Simulation summary

r2SCAN gives monoclinic Rb3ThF7 (space group Cm) a density of 4.25 g/cm³, an energy above competing phases of 26 meV/atom and a cohesive energy of 4.96 eV/atom.